- monoclinic Ca<sub>4</sub>BiO(PO<sub>4</sub>)<sub>3</sub> [P2<sub>1</sub>/m]: r2SCAN meta-GGA electron density of states mass 2.0 m_e, effective density of conduction states at 300 K 7e+19 per cm³, distance to the next conduction band 0.20 eV, hole mass 2.3 m_e, hole density of states mass 4.6 m_e, effective density of valence states at 300 K 2.5e+20 per cm³
- monoclinic HgSnBrCl [Pm]: r²SCAN+rVV10 electron density of states mass 0.72 m_e, effective density of conduction states at 300 K 1.5e+19 per cm³, distance to the next conduction band 1.14 eV, hole mass 0.84 m_e, hole density of states mass 1.6 m_e, effective density of valence states at 300 K 5e+19 per cm³
- Sr2V3O9 [P21/c]: r²SCAN+U electron density of states mass 4.9 m_e, effective density of conduction states at 300 K 2.7e+20 per cm³, distance to the next conduction band of its spin 0.00 eV, hole density of states mass 17 m_e, effective density of valence states at 300 K 1.8e+21 per cm³, distance to the next valence band of its spin 0.00 eV
- tetragonal Na<sub>2</sub>AgBr<sub>2</sub>Cl [I4/mmm]: r²SCAN+rVV10 electron density of states mass 0.35 m_e, effective density of conduction states at 300 K 5.3e+18 per cm³, distance to the next conduction band 2.69 eV, hole mass 1.4 m_e, hole density of states mass 7.2 m_e, effective density of valence states at 300 K 4.9e+20 per cm³
- LiMgAsO4 [Cmcm]: r2SCAN meta-GGA electron density of states mass 0.48 m_e, effective density of conduction states at 300 K 8.3e+18 per cm³, distance to the next conduction band 1.87 eV, hole mass 2.3 m_e, hole density of states mass 4.8 m_e, effective density of valence states at 300 K 2.6e+20 per cm³
- monoclinic C<sub>12</sub>H<sub>14</sub>Cl<sub>2</sub>N<sub>2</sub>Sn [P2<sub>1</sub>/c]: r²SCAN+rVV10 electron density of states mass 5.8 m_e, effective density of conduction states at 300 K 3.5e+20 per cm³, distance to the next conduction band 0.00 eV, hole mass 7.8 m_e, hole density of states mass 8.5 m_e, effective density of valence states at 300 K 6.2e+20 per cm³
- monoclinic ZnVP<sub>2</sub>O<sub>7</sub> [P2<sub>1</sub>/c]: r²SCAN+U electron density of states mass 0.53 m_e, effective density of conduction states at 300 K 9.7e+18 per cm³, distance to the next conduction band of its spin 1.23 eV, hole density of states mass 32 m_e, effective density of valence states at 300 K 4.6e+21 per cm³, distance to the next valence band of its spin 0.00 eV
- orthorhombic Sr<sub>2</sub>MgMoN<sub>4</sub> [Pmmn]: r2SCAN meta-GGA electron density of states mass 1.4 m_e, effective density of conduction states at 300 K 4.4e+19 per cm³, distance to the next conduction band 0.51 eV, hole mass 2.2 m_e, hole density of states mass 4.3 m_e, effective density of valence states at 300 K 2.3e+20 per cm³
- monoclinic BaZn<sub>2</sub>F<sub>6</sub> [C2/m]: r2SCAN meta-GGA electron density of states mass 0.56 m_e, effective density of conduction states at 300 K 1e+19 per cm³, distance to the next conduction band 2.60 eV, hole mass 12 m_e, hole density of states mass 17 m_e, effective density of valence states at 300 K 1.7e+21 per cm³
- monoclinic CaMgAmNbO<sub>6</sub> [Pc]: r2SCAN meta-GGA electron density of states mass 5.4 m_e, effective density of conduction states at 300 K 3.1e+20 per cm³, distance to the next conduction band of its spin 0.00 eV, distance to the conduction bottom of the other spin 1.58 eV, hole mass 4.6 m_e, hole density of states mass 2.6 m_e
- monoclinic Mn<sub>5</sub>V<sub>4</sub>O<sub>12</sub> [C2/c]: r²SCAN+U electron density of states mass 7.5 m_e, effective density of conduction states at 300 K 5.1e+20 per cm³, distance to the next conduction band of its spin 0.00 eV, distance to the conduction bottom of the other spin 0.62 eV, hole mass 14 m_e, hole density of states mass 8.4 m_e
- monoclinic HgIr<sub>2</sub>O<sub>6</sub> [C2/m]: r2SCAN meta-GGA electron density of states mass 6.7 m_e, effective density of conduction states at 300 K 4.4e+20 per cm³, distance to the next conduction band of its spin 0.00 eV, hole mass 0.96 m_e, hole density of states mass 1.2 m_e, effective density of valence states at 300 K 3.2e+19 per cm³
- orthorhombic IrSbS [Pbca]: r2SCAN meta-GGA electron density of states mass 1.9 m_e, effective density of conduction states at 300 K 6.6e+19 per cm³, distance to the next conduction band 0.00 eV, hole mass 0.99 m_e, hole density of states mass 1.0 m_e, effective density of valence states at 300 K 2.7e+19 per cm³
- tetragonal KGaZrCl<sub>6</sub> [P4<sub>2</sub>nm]: r²SCAN+rVV10 electron density of states mass 13 m_e, effective density of conduction states at 300 K 1.2e+21 per cm³, distance to the next conduction band 0.00 eV, hole mass 3.0 m_e, hole density of states mass 7.5 m_e, effective density of valence states at 300 K 5.1e+20 per cm³
- RbK2TlI4 [P2/m]: r²SCAN+rVV10 electron density of states mass 0.76 m_e, effective density of conduction states at 300 K 1.7e+19 per cm³, distance to the next conduction band 0.60 eV, hole mass 3.1 m_e, hole density of states mass 5.3 m_e, effective density of valence states at 300 K 3e+20 per cm³
- hexagonal CaAlAsO [P6<sub>3</sub>mc]: r2SCAN meta-GGA electron density of states mass 1.2 m_e, effective density of conduction states at 300 K 3.2e+19 per cm³, distance to the next conduction band 0.21 eV, hole mass 0.67 m_e, hole density of states mass 1.6 m_e, effective density of valence states at 300 K 4.9e+19 per cm³